## LaIrSi2 (space group R-3m)
DFT (r2SCAN) results
bulk resistivity times mean free path along the axis where the product is largest: 30.2 ×10⁻¹⁶ Ω m²

## VMo8 (space group I4/mmm)
SevenNet-0 (machine-learned potential) results
incompressibility: 245 GPa

## BaCoIn3 (space group Pm-3m), on the lattice of BaRuIn3
SOGGA results
remark: doubtful
net spin moment: 0.00 μ_B/atom

## ZnGeAsP (space group Cc), P vacancy
r2SCAN with HSE06 band edges results
FWHM at 300 K of the luminescence from hole capture by a centre of charge -1: 0.22 eV

## Ba2SmReO6 (space group Fm-3m)
DFT (r2SCAN) results
G: 61.3 GPa
E-modulus: 162 GPa
transverse contraction ratio: 0.32
D_calc: 7.70 g/cc
bulk modulus: 151 GPa
universal anisotropy: 0.32

## Ni5AuIn2 (space group I4/mmm), on the lattice of CoNi5In2
hybrid DFT (HSE06) results
remark: doubtful: it relaxed to a cell whose proportions differ from the given one's by over 8%
elastic tensor component C13: 152.9 GPa
elastic tensor component C33: 166.7 GPa
elastic tensor component C44: 42.93 GPa
largest local spin magnetic moment μ_spin: 0.850 μ_B
Hill-averaged Poisson ratio: 0.378
aggregate compressional wave velocity VP: 4.418 km/s

## (001)-oriented Ir2Ni8Zn surface (space group C2/m), 10.9 Å film
HISS results
theoretical energy gap: 0.00 eV

## Na2Au2ThTe4 (space group C2/m)
hybrid DFT (HSE06) results
theoretical energy gap: 0.53 eV

## orthorhombic silicon disulfide
r2SCAN+rVV10 results
D_calc: 2.10 g/cc
E_hull (compound itself excluded from the hull): 7 meV/atom
crystal binding energy relative to isolated atoms: 4.40 eV atom⁻¹
observed: density 2.02 g/cm³ (orthorhombic), cohesive energy 4.21 eV per atom (heats of formation)

## In3BN4 (space group P-6m2)
PET-OMAD-S (machine-learned potential) results
mean atomic volume: 13.5 A^3/atom

## Ba5(BO3)3Cl (space group C2221)
DFT (r2SCAN) results
Cl 3p PDOS per atom integrated over occupied states: 5.8
VBM-referenced center of mass of the occupied Cl 3p partial DOS: -2.66 eV

## Zr3Ge(100)/Al(100) interface
r2SCAN+rVV10 results
ideal work of separation (W_sep): 3.05 J m-2
smallest cross-interface atomic separation: 2.62 angstrom
Φ(film) − Φ(substrate): -0.717 eV

## Ni2Al3Si (space group P-4m2)
r2SCAN, for the best-conducting or the mean polarisation results
remark: above a zero of ε1 at 2.18 eV that is too damped to count
ħω_p of the lowest plasmon (most conductive polarisation or polarisation average): 17.49 eV

## La4O4Se3 (space group Amm2), at 300 K
DFT (r2SCAN) results
κ-weighted median phonon group velocity for transport along the least conductive direction: 1.9 km/s
median τph (heat carriers, lowest-κ direction): 24 ps

## Ti2Cr4Si3C3 (space group C2/c)
DFT (r2SCAN) results
density of states at the Fermi level: 0.46 per eV per atom

## Ti4FeCoPd3Sn4 (space group P42mc), double counting: fixed, bands: r2scan, kelvin: 600
r2SCAN+DMFT at 600 K with a fixed double counting, paramagnetic results
DMFT-calculated electronic gap of the paramagnet: 0.0 eV
largest dynamically screened local magnetic moment along a single axis in the paramagnetic phase (DMFT): 1.14 μ_B
largest unscreened (instantaneous) local moment along one axis within DMFT: 1.95 μ_B

## TlCaI3 (space group Cmcm)
DFT (r2SCAN) results
r²SCAN energy gap without spin-orbit interaction: 3.67 eV

## Ba5SiO4Br6 (barium bromosilicate) (space group C2/c)
r2SCAN+rVV10 results
Bader partial charge averaged over Ba sites: 1.58 e
Bader partial charge averaged over Si sites: 3.28 e
Bader partial charge averaged over O sites: -1.61 e
Bader partial charge averaged over Br sites: -0.79 e

## GaN with an amorphous Al0.6Hf0.4O1.03N0.44 overlayer
dielectric-dependent PBE0 results
remark: a learned potential made the glass
theoretical insulator bandgap Eg: 5.024 eV

## Mg3NiGa3 (space group C2/m)
DFT (r2SCAN) results
Bader partial charge averaged over Mg sites: 1.55 e
Bader partial charge averaged over Ni sites: -1.14 e
Bader partial charge averaged over Ga sites: -1.17 e

## FeTa2Te6 (space group C2/m)
r2SCAN+rVV10 results
remark: the magnetic order is undecided
largest atomic magnetic moment: 2.64 μ_B
saturation magnetisation μ_0M_s: 0.00 T
absolute spin polarisation at the Fermi level: 0.00 %
lowest energy among non-FM spin configurations, referenced to FM: -2 meV per magnetic atom

## (0001)-oriented SrMg2N2 surface (space group P-3m1), outermost layer Mg, subsurface N
DFT (r2SCAN) results
surface energy σ: 1.06 J m-2

## Sc2Ni2Sn (space group Cmmm)
DFT (r2SCAN) results
L*: 75
a*: 4
CIE b*: -3
C* value in CIELAB color space: 5

## Ba2I3Br (space group C2/m)
r2SCAN+rVV10 shifted to the HSE06 gap results
direct optical absorption onset E_onset at 1 μm⁻¹: 5.05 eV
theoretical absorption threshold measured from the band-gap energy: 0.24 eV
direct optical absorption onset E_onset at 10 μm⁻¹: 5.48 eV
direct-transition absorption coefficient α(589 nm): 0.00 per μm
ideal solar cell efficiency for a 0.5 μm thick absorber with direct absorption only: 0.0 %